Calculated properties

Al₃Ga₂La₃O₁₄Sn (P321) was studied in MACE-MPA-0 (machine-learned potential), where its unit cell volume equals 303.9 Å³ and its number of atoms in the cell equals 23.

Ag6AsPS8 (Pm) was studied in r²SCAN, where its unit cell volume equals 352.7 Å³ and its number of atoms in the cell equals 16.

Within SevenNet-l3i5 (machine-learned potential), barium titanium selenide (P3m1) is found to have a unit cell volume of 137.7 Å³, a number of atoms in the cell of 5 and a volume per atom of 27.54 Å³.

Co₂ISr₂ (P6₃/mmc) was studied in r²SCAN, where its unit cell volume (10 atoms) equals 272.1 Å³.

Within r²SCAN, In₃Mg (I4/mmm) is found to have a unit cell volume of 194.7 Å³ and a number of formula units Z of 2.

Within r²SCAN+rVV10, diindium triselenide (I4₁/amd) is found to have a unit cell volume (Z = 16) of 2182 Å³.

Within rVV10, ClTe (C2/m) is found to have a unit cell volume of 480.5 Å³ and a number of atoms in the cell of 16.

Ag₃Pt₂ (I4/mmm) was studied in PBEsol, where its unit cell volume (10 atoms) equals 158.5 Å³ and its volume per atom equals 15.85 Å³.

O₅Y₄ (P4̄3m) was studied in r²SCAN, where its unit cell volume equals 151.3 Å³, its number of formula units Z equals 1 and its volume per atom equals 16.81 Å³.

Within PBE+D3(BJ), Bi6TeSe5 (P3m1) is found to have a unit cell volume (12 atoms) of 358.1 Å³.

Bi₂Pd (C2/m) was studied in HSEsol, where its unit cell volume equals 143.0 Å³, its number of atoms in the cell equals 6 and its volume per atom equals 23.84 Å³.

Within r²SCAN, C₂CeRe₃ (P6/mmm) is found to have a unit cell volume of 79.14 Å³ and a number of formula units Z of 1.

Within rVV10, MoS₈W₃ (P6̄m2) is found to have a unit cell volume of 223.1 Å³ and a number of formula units Z of 1.

Within HSE06, Zr2SiC (P63/mmc) is found to have a unit cell volume (Z = 2) of 128.0 Å³.

GaO₃Sb (Pcca) was studied in r²SCAN+D3(BJ)-ATM, where its unit cell volume (20 atoms) equals 264.7 Å³.

Within PBEsol, Sr₄Zn (I4/m) is found to have a unit cell volume (Z = 2) of 417.5 Å³.

Within r²SCAN+rVV10, Ag₂CsI₃ (Cmcm) is found to have a unit cell volume of 936.2 Å³ and a number of formula units Z of 4.

NiRhF7 (Imma) was studied in r²SCAN+U, where its unit cell volume equals 496.8 Å³, its number of formula units Z equals 4 and its volume per atom equals 13.80 Å³.

Within r²SCAN+D3(BJ), PSeCl (P3m1) is found to have a unit cell volume (3 atoms) of 66.00 Å³.

Cu3AsS4 (P-43m) was studied in r²SCAN, where its unit cell volume equals 145.4 Å³ and its number of formula units Z equals 1.

Within PBE, Ca9Ag (Cmcm) is found to have a unit cell volume (Z = 4) of 1565 Å³.

Within r²SCAN, Ag₃BrF₄Na₂ (Cm) is found to have a unit cell volume of 323.3 Å³ and a number of formula units Z of 2.

Within LDA, nickel (Im3̄m) is found to have a unit cell volume of 20.10 Å³ and a number of atoms in the cell of 2.

BiCa₂S₄Tl (Cmmm) was studied in r²SCAN+rVV10, where its unit cell volume equals 396.2 Å³ and its number of atoms in the cell equals 16.